At the PBEsol with spin–orbit coupling level, HfTi7N8 (Fm-3m, cubic) shows an energy below which phonons contribute half of the electrical resistivity at 77 K of 24 meV.